DFT results

We ran DFT (r2SCAN) on In1 Zn2 Zr4 [Cc, no. 9] and found that its Vzz(In) is 10.9 ×10²¹ V/m², its EFG asymmetry parameter η at the In site is 0.82, its magnitude of CQ(In) is 204 MHz and its highest-frequency In NQR line is 32.1 MHz.

When Co1 Ni4 Ti5 [P4/mmm, no. 123] is calculated with DFT (r2SCAN), the Vzz(Co) is -0.20 ×10²¹ V/m², the EFG asymmetry parameter η at the Co site is 0.00, the magnitude of CQ(Co) is 2.04 MHz and the highest-frequency Co NQR line is 0.436 MHz.